DFT results

## Zr₁₈Nb₅Mo₃Co₂ in P-6m2, #187
r2SCAN meta-GGA results
net magnetic moment: 0.00 μB/formula unit

## CoAu3Ni3 in Imm2
GGA-PBEsol results
remark: another spin order may be lower
net magnetic moment: 3.09 μB/formula unit

## KTi₂F₆ in P4/nmm, #129
r2SCAN meta-GGA results
net magnetic moment: 3.00 μB/formula unit

## MgMnRh₂ in Fm-3m, #225
r2SCAN meta-GGA results
remark: not the ground state
net magnetic moment: 4.15 μB/formula unit

## Rb₂BaHgSb₂ in Pmc2₁, #26
r²SCAN+rVV10 results
net magnetic moment: 0.00 μB/formula unit

## Ac₂CrMoO₆ in P2₁/m, #11
r²SCAN+U results
net magnetic moment: 0.00 μB/formula unit

## AsSeI in R-3m, #166
optB86b-vdW results
net magnetic moment: 0.00 μB/formula unit

## YZrPd2 in Fm-3m
GGA-PBE results
net magnetic moment: 0.00 μB/formula unit

## K₂Li₃FeO₄ in P2₁/c, #14
r²SCAN+U results
net magnetic moment: 0.00 μB/formula unit

## TlMn₃F₇ in Imma, #74
r2SCAN meta-GGA results
net magnetic moment: 0.00 μB/formula unit

## FeCo₃ in R-3m, #166
GGA-PBEsol results
remark: another spin order may be lower
net magnetic moment: 7.10 μB/formula unit

## PdThTe₂ in P3m1, #156
r²SCAN+rVV10 results
net magnetic moment: 0.00 μB/formula unit